Simulation summary

Calculations on CaPt4Zn8 [I4/mmm] with DFT-r2SCAN (remark: metallic, and in good metals electrons carry most of the heat) yield a K/G of 2.67, a longitudinal wave velocity of 4.18 km/s, a sound velocity vT (shear mode) of 2.09 km/s, an average elastic wave velocity vm of 2.34 km/s, a Debye characteristic temperature of 277 K and a minimum lattice thermal conductivity κ_min of 0.73 W/(m·K).

Calculations on chalcopyrite silver gallium telluride with r2SCAN+rVV10 yield a formation energy of -0.30 eV per atom. Measurements on it find a formation enthalpy of -140.2 kJ/mol.